r2SCAN run on rhombohedral Y4Cu2AuZn (R-3m, No. 166) finished: wavelength of the reflectance dip = 430 nm, dip reflectance = 34 %
r2SCAN run on tetragonal CuGa2Se4 (I-42m, No. 121) finished: wavelength of the reflectance dip = 680 nm, dip reflectance = 12 %
r2SCAN run on orthorhombic CaNiSn (Pnma, No. 62) finished: wavelength of the reflectance dip = 620 nm, dip reflectance = 39 %
r2SCAN run on tetragonal Co2MoGa (P4/mmm, No. 123) finished: wavelength of the reflectance dip = 550 nm, dip reflectance = 51 %
r2SCAN run on tetragonal NbCo2Zn (P4/mmm, No. 123) finished: wavelength of the reflectance dip = 420 nm, dip reflectance = 50 %
r2SCAN run on rhombohedral Cu2AuSn4 (R-3m, No. 166) finished: wavelength of the reflectance dip = 750 nm, dip reflectance = 75 %
r2SCAN run on tetragonal Y4Mg3Co (P4/mmm, No. 123) finished: wavelength of the reflectance dip = 550 nm, dip reflectance = 48 %
r2SCAN run on rhombohedral Ba2Au6GaSi2 (R-3m, No. 166) finished: wavelength of the reflectance dip = 400 nm, dip reflectance = 35 %
r2SCAN run on La4InAl3 (R-3m) finished: wavelength of the reflectance dip = 600 nm, dip reflectance = 55 %
r2SCAN run on ZrTiCSe (P63mc) finished: wavelength of the reflectance dip = 450 nm, dip reflectance = 32 %
r2SCAN run on cubic BaAuGa (P213, No. 198) finished: wavelength of the reflectance dip = 400 nm, dip reflectance = 45 %
r2SCAN run on monoclinic PdGa5 (P21/m, No. 11) finished: wavelength of the reflectance dip = 650 nm, dip reflectance = 62 %